DFT results

Calculations on a sheet of PtS2Cl2 (C2/m) (2 layers) with SevenNet-l3i5+D3(BJ) (machine-learned potential) yield a cleavage energy of 0.24 J/m2.

With r2SCAN meta-GGA, we obtain for TiSiGe (Amm2) (+0.75% biaxial strain in the (010) plane) a lattice constant a of 3.641 Å, a lattice constant b of 3.574 Å, a lattice constant c of 14.10 Å, a density of 5.381 g/cm³, a mean distance to the nearest neighbour of 2.550 Å and a shortest distance from Ge to its first shell of neighbours of 2.464 Å.

Calculations on RbCuO2 (No. 63) with r2SCAN meta-GGA yield a highest phonon frequency of 719 cm-1, a highest longitudinal phonon frequency at gamma of 719 cm-1, a mean phonon frequency of 304 cm-1, a Debye temperature of the mean phonon frequency of 584 K, a widest phonon gap of 103 cm-1 and a zero point energy of 56.6 meV/atom.

With r²SCAN+D3(BJ), we obtain for C18H14O2Se2 (No. 2) ((010)-plane biaxial strain: -0.75%) an energy relative to the unstrained cell of 0.055 meV/atom and a mean in-plane stress, positive in tension of -0.148 GPa.

With r2SCAN meta-GGA, we obtain for Sr2Ni3Si2 (No. 51) a states at the Fermi level of 0.62 per eV per atom.

With r2SCAN meta-GGA, we obtain for NiAs-type IrSb a width of hyperbolic range of 0.00 eV and a mean interband ε2 from 800 to 2500 nm of 17.

Calculations on CaGe (No. 63) with r2SCAN meta-GGA yield an interband ε2 (0.5 eV) of 8.7, an interband ε2 (0.75 eV) of 10, an interband ε2 (1 eV) of 8.1, an interband ε2 (1.25 eV) of 4.5, an interband ε2 (1.5 eV) of 4.3 and an interband ε2 (2 eV) of 12.

With r2SCAN meta-GGA, we obtain for Hf2NbSi2 (No. 127) a quadrupole coupling size (Nb) of 10.5 MHz, a highest NQR line (Nb) of 1.76 MHz, a field gradient Vzz (Si) of 1.84 ×10²¹ V/m² and a field gradient's asymmetry (Si) of 0.70.